| Crystal | Symmetry | Case | Functional | Remark | Result | expt. |
|---|---|---|---|---|---|---|
| PtSnS (platinum tin sulfide) | Pca2$_{1}$ | positive charge carriers (holes) | HSE06 with spin–orbit coupling | - | absolute Seebeck coefficient S(T = 900 K) at doping level N = 1e+18 cm⁻³ 621 μV K⁻¹; absolute Seebeck coefficient S(T = 900 K) at doping level N = 1e+19 cm⁻³ 514 μV K⁻¹; absolute Seebeck coefficient S(T = 900 K) at doping level N = 1e+20 cm⁻³ 319 μV K⁻¹; absolute Seebeck coefficient S(T = 900 K) at doping level N = 1e+21 cm⁻³ 134 μV K⁻¹ | - |
| intermetallic Fe$_{7}$Ni | R$\bar{3}$m | - | r²SCAN | - | lattice parameter a 4.037 angstrom; c 19.74 angstrom | - |
| Rb3EuF7 | Cm | - | r²SCAN | - | effective density of states in the valence band at room temperature 9.7e+20 per cm³; energy separation to the next valence band of the same spin 0.00 eV; absolute energy difference between the majority- and minority-spin VBMs 0.10 eV | - |
| Nb₄MnC₂ | Cmcm | double counting: fixed, bands: pbesol, kelvin: 600 | PBEsol+DMFT at 600 K with a fixed double counting | - | share of the density of states projected onto magnetic ions at the poorer gap edge in dynamical mean-field theory (0 if there is no gap or a wide band sets it) 0.00 % | - |
| CrTi3Te6 | R-3 | - | r2SCAN, from the optical spectrum | - | plasma frequency of the Drude term 1.43 eV | - |
| cubic CuCl(110)/cubic Ca$_{3}$SnO(110) stack | - | - | r2SCAN+rVV10 | - | work of interfacial separation 1.72 J m⁻²; closest atomic contact across the interface 2.49 angstrom; interface dipole (ID) 1.54 eV | - |
| BaFe$_{2}$(PO$_{4}$)$_{2}$ | P1 | - | r2SCAN+U and HSE06 | signs depend on the cell's orientation | e$_{21}$ component of the piezoelectric stress tensor -0.04 C m⁻²; e$_{22}$ component of the piezoelectric stress tensor -0.03 C m⁻²; e$_{23}$ component of the piezoelectric stress tensor -0.05 C m⁻²; e$_{24}$ component of the piezoelectric stress tensor -0.22 C m⁻²; e$_{25}$ component of the piezoelectric stress tensor -0.03 C m⁻²; e$_{26}$ component of the piezoelectric stress tensor 0.21 C m⁻² | - |
| Ni$_{2}$InSeS$_{2}$ | Cc | - | r²SCAN | - | elastic constant C$_{46}$ -11.2 GPa | - |
| SrCu$_{2}$GeS$_{4}$ | P3$_{2}$21 | - | HSE06 | - | calculated minimum direct band gap 2.611 eV | - |
| CsYbS$_{2}$ (cesium ytterbium sulfide) | R$\bar{3}$m | - | r2SCAN+rVV10 | - | elastic constant C$_{11}$ 82.5 GPa; elastic constant C$_{12}$ 21.5 GPa; elastic constant C$_{13}$ 27.2 GPa; elastic constant C$_{33}$ 93.2 GPa; elastic constant C$_{44}$ 25.7 GPa; elastic constant C$_{14}$ 10.2 GPa | - |
| RhPtB (rhodium platinum boride) | Pmn2$_{1}$ | - | r²SCAN | - | Fermi-level density of states g(E$_{F}$) in the presence of SOC 0.33 per eV per atom; cohesive energy per atom with spin-orbit coupling (SOC) 5.85 eV per atom | - |
| La$_{3}$MgN (lanthanum magnesium nitride) | Pm$\bar{3}$m | - | r2SCAN+rVV10 | - | CIELAB lightness 80; CIELAB a* -1; CIE b* 3; C*$_{ab}$ 3 | - |
| intermetallic Ti$_{4}$Zn$_{3}$Hg | I4/mmm | - | r²SCAN | without LO-TO splitting | ω$_{max}$(Γ) 260 1/cm | - |
| wurtzite CdSe | P63mc | -1% uniaxial strain along [1-100] | HSE06 | - | calculated minimum direct band gap 1.532 eV | unstrained CdSe (P63mc): band gap = 1.74 eV (300 K) |
| Ca2SnGeSe4 | P2/m | - | r2SCAN+rVV10 | - | energy separation ΔE to the next valence band 1.03 eV | - |
| intermetallic ScMnCu$_{4}$Al$_{2}$ | P4/mmm | - | r²SCAN | - | ħω_p (intraband, unscreened) 4.83 eV; smallest principal value of unscreened ħω_p 4.39 eV; energy of the lowest plasmon mode 14.73 eV; plasmonic FOM (−Re ε/Im ε) at 633 nm 0.51; α$_{s}$ (opaque sample) 42 %; daylight transmission at 10 nm thickness 37 % | - |
| AgGaTeSe | Cc | free carriers (electrons) | HSE06 with spin–orbit coupling | - | peak thermoelectric power factor per relaxation time at room temperature 1.3 ×10¹⁰ W/(m K² s); peak thermoelectric power factor per relaxation time at 600 K 3.5 ×10¹⁰ W/(m K² s); peak thermoelectric power factor per relaxation time at 900 K 6.2 ×10¹⁰ W/(m K² s) | - |
| BiInSe$_{3}$ (bismuth indium selenide) | R3m | positive charge carriers (holes) | r2SCAN with spin–orbit coupling | The undoped crystal's own electrons and holes change the coefficient by 10 μV/K or more up to 10¹⁸ per cm³ at 600 K and up to 10¹⁹ at 900 K, and the second set's often at heavier doping and lower temperature too. Those values hang on the gap, and on giving electrons and holes the same relaxation time. r2SCAN usually makes a gap too narrow. HSE06 gives these bands a gap of 0.64 eV | largest ratio of power factor to scattering time at room temperature with a thermopower of at least 100 μV/K in magnitude 3.2 ×10¹⁰ W/(m K² s); largest ratio of power factor to scattering time at 600 K with a thermopower of at least 100 μV/K in magnitude 24 ×10¹⁰ W/(m K² s) | - |
| Mg2ZrTi | P4mm | - | r²SCAN | - | average Bader charge of Mg 0.45 e; average Bader charge of Zr -0.67 e; average Bader charge of Ti -0.24 e | - |
| Fe6CdSi | R-3m | - | PET-OMat-S (machine-learned potential) | - | elastic constant C$_{44}$ 44.13 GPa; polycrystalline Poisson's ratio ν (Hill average) 0.179; longitudinal acoustic velocity (polycrystalline average) 3.656 km s⁻¹; shear sound speed (polycrystalline) 2.287 km s⁻¹; elastic Debye temperature θ$_{D}$ 325.1 K | - |
| ZnAl2GeN4 | I-42m | - | r2SCANh | - | total (electronic + ionic) dielectric constant 9 | - |
| RbCsSc2S4 | P-6m2 | - | r²SCAN | - | lowest q = 0 optical phonon frequency ν$_{opt}$ (minus sign if imaginary) 54.85 1/cm; average high-frequency dielectric constant 5.214; polarization-averaged long-wavelength refractive index 2.283; linear birefringence (e-ray index minus o-ray index) -0.250 | - |
| HfTa2Sb | Cmcm | - | r²SCAN | metallic, and in good metals electrons carry most of the heat | Pugh's ratio B/G 3.14; v$_{l}$ 4.10 km s⁻¹; transverse speed of sound 1.94 km s⁻¹; Debye sound velocity v$_{D}$ 2.18 km s⁻¹; Debye temperature (Θ$_{D}$) 240 K; κ$_{ph}$,min 0.60 W/(m K) | - |
| Na2TlSbF6 | R3 | - | HSE06 | - | calculated bandgap 5.4 eV | - |